First-principles data

Q: What does DFT (PBEsol) give for low cristobalite (SiO2)?
A: The conventional cell volume is 179.2 Å³ and the number of atoms in the cell is 12.

Task: estimate the PET-MAD-S 1.6 (machine-learned potential) result for Ti6Ni16Ge7 [Fm-3m].
Answer: conventional cell volume 1444 Å³ and number of formula units Z 4

Task: estimate the PET-OMAD-S (machine-learned potential) result for ordered Ta1.5Nb0.5O3 [P-1].
Answer: conventional cell volume (20 atoms) 266.7 Å³

Q: What does r2SCAN+rVV10 give for K2Ag2GeS4 [Fddd]?
A: The conventional cell volume (Z = 8) is 1742 Å³ and the volume per atom is 24.19 Å³.

Q: What does PET-OMAD-S (machine-learned potential) give for Ag2Hg [I4/mmm]?
A: The conventional cell volume is 107.9 Å³ and the number of atoms in the cell is 6.

Q: What does DFT (PBEsol) give for BaVO3 [P63/mmc]?
A: The conventional cell volume is 252.0 Å³ and the number of formula units Z is 4.

Task: estimate the DFT (r2SCAN) result for Zr2PtPd [Amm2].
Answer: conventional cell volume (8 atoms) 152.6 Å³

Task: estimate the r2SCAN+rVV10 result for Be2ZnTe3 [Cc].
Answer: conventional cell volume 580.0 Å³ and number of formula units Z 4

Q: What does DFT (r2SCAN) give for TaNbSi2 [R-3m]?
A: The conventional cell volume (hexagonal axes) is 203.0 Å³ and the number of formula units Z is 3.

Task: estimate the optB86b-vdW result for Ni2In-type FeNiGe.
Answer: conventional cell volume 72.10 Å³, number of formula units Z 2 and volume per atom 12.02 Å³

Q: What does PBE+U give for Na2O [Pn-3m]?
A: The conventional cell volume (Z = 2) is 128.4 Å³ and the volume per atom is 21.40 Å³.

Task: estimate the PBE+D3(BJ) result for In8Te2Se3S3 [P3m1].
Answer: conventional cell volume (16 atoms) 474.9 Å³

Q: What does HSEsol give for Cu8MgBe15Ga8Te32 [P-4]?
A: The conventional cell volume (64 atoms) is 1572 Å³.

Task: estimate the PET-OMat-S (machine-learned potential) result for CaAg2Te2 [P-3m1].
Answer: conventional cell volume (Z = 1) 140.0 Å³

Task: estimate the rigid-ion Morse (force field) result for Mg2SnGeO6 [Cm].
Answer: conventional cell volume 238.1 Å³ and number of formula units Z 2

Q: What does DFT (LDA) give for ordered CdS0.5Te0.5 [Pmn21]?
A: The conventional cell volume is 225.9 Å³, the number of atoms in the cell is 8 and the volume per atom is 28.23 Å³.